DFT results

Compound & Space group & Method & Remark & Result \\
\hline
C₂₀H₂₈S₄ & P-1, no. 2 & r²SCAN+rVV10 & - & C44 7.1 GPa; C55 7.5 GPa; C66 6.0 GPa; C14 -3.9 GPa; C15 3.7 GPa; C16 -2.6 GPa \\
C24H48N2O2 & P-1 & r²SCAN+rVV10 & - & C24 -4.0 GPa; C25 -0.8 GPa; C26 -3.4 GPa; C34 -2.5 GPa; C35 2.4 GPa; C36 -0.8 GPa \\
ZrSeS & P2₁/m, no. 11 & r²SCAN+rVV10 & - & C11 128 GPa; C12 26.1 GPa; C13 8.8 GPa; C22 128 GPa; C23 7.9 GPa; C33 34.5 GPa \\
1:2 ordered perovskite barium cobalt niobate & - & r²SCAN+U & - & C11 260 GPa; C12 94.3 GPa; C13 84.5 GPa; C33 279 GPa; C44 67.3 GPa; C14 14.1 GPa \\
C₈H₉NO₄S & P-1, no. 2 & r²SCAN+rVV10 & - & C24 -4.2 GPa; C25 -1.3 GPa; C26 2.8 GPa; C34 0.3 GPa; C35 -1.4 GPa; C36 -2.0 GPa \\
FeVSe₄ & Cm, no. 8 & r²SCAN+rVV10 & - & C46 -17.1 GPa \\
TiPd₃Au₂ & Cmmm, no. 65 & r2SCAN meta-GGA & - & C44 80.6 GPa; C55 97.2 GPa; C66 67.1 GPa \\
Ba₂MnP₂ & Ibam, no. 72 & r²SCAN+rVV10 & - & C44 14.6 GPa; C55 23.7 GPa; C66 16.9 GPa \\
CaAuSn₂ & Cmcm, no. 63 & r2SCAN meta-GGA & elastically unstable & C11 119 GPa; C12 30.1 GPa; C13 60.7 GPa; C22 77.4 GPa; C23 41.7 GPa; C33 81.3 GPa \\
Rb₂Li₃AlO₄ & Ibam, no. 72 & r2SCAN meta-GGA & - & C44 12.4 GPa; C55 12.6 GPa; C66 55.1 GPa \\
HfTi₂NiPd₃As₄ & Pm, no. 6 & r2SCAN meta-GGA & - & C44 62.3 GPa; C55 59.6 GPa; C66 68.9 GPa; C15 1.8 GPa; C25 0.9 GPa; C35 7.6 GPa \\
LaCoCuP₂ & I-4m2, no. 119 & r2SCAN meta-GGA & - & C11 217 GPa; C12 42.9 GPa; C13 78.1 GPa; C33 124 GPa; C44 48.4 GPa; C66 67.3 GPa \\
MnInGaO₄ & Imma, no. 74 & r²SCAN+U & - & C44 84.7 GPa; C55 73.6 GPa; C66 60.2 GPa \\
Cs₂Be₂S₃ & C2/c, no. 15 & r²SCAN+rVV10 & - & C44 10.3 GPa; C55 10.2 GPa; C66 4.4 GPa; C15 5.9 GPa; C25 0.6 GPa; C35 -1.9 GPa \\
Sc2CuGa2 & C2/m & r2SCAN meta-GGA & - & C44 63.0 GPa; C55 58.7 GPa; C66 60.3 GPa; C15 1.5 GPa; C25 4.1 GPa; C35 5.7 GPa \\
platinum ditelluride & P6₃mc, no. 186 & r²SCAN+rVV10 & - & C11 131 GPa; C12 56.1 GPa; C13 22.7 GPa; C33 40.1 GPa; C44 13.1 GPa \\
C₁₉H₂₀INO₃ & P1, no. 1 & r²SCAN+rVV10 & - & C11 45.6 GPa; C12 18.5 GPa; C13 6.5 GPa; C22 14.9 GPa; C23 5.4 GPa; C33 22.6 GPa \\
Ti₂AlC MAX phase & - & r2SCAN meta-GGA & - & C11 325 GPa; C12 65.7 GPa; C13 62.1 GPa; C33 293 GPa; C44 118 GPa \\
Sc₂Te₅O₁₃ & P-1, no. 2 & r²SCAN+rVV10 & - & C44 30.7 GPa; C55 47.1 GPa; C66 34.0 GPa; C14 5.0 GPa; C15 -7.5 GPa; C16 -8.0 GPa \\
Y3Mg3PtZn2 & P-62m & r2SCAN meta-GGA & - & C11 94.4 GPa; C12 45.5 GPa; C13 58.0 GPa; C33 81.4 GPa; C44 43.1 GPa \\
C₁₀H₁₈N₂O₆Zn₂ & P2₁/c, no. 14 & r²SCAN+rVV10 & - & C46 1.0 GPa \\
Ti₃IrO & Cmcm, no. 63 & r2SCAN meta-GGA & - & C44 67.8 GPa; C55 114 GPa; C66 112 GPa \\
monoclinic nickel diphosphide & C2/c, no. 15 & r2SCAN meta-GGA & - & C11 132 GPa; C12 62.5 GPa; C13 101 GPa; C22 370 GPa; C23 73.9 GPa; C33 265 GPa \\
Ag₃NbS₄ & P-43m, no. 215 & r²SCAN+rVV10 & - & C11 59.3 GPa; C12 10.5 GPa; C44 6.5 GPa \\